First-principles data

Within r2SCAN, lanthanum ruthenium arsenide (La2Ru12As7) (space group P-6) is found to have a resistivity times mean free path along worst axis of 76.3 ×10⁻¹⁶ Ω m².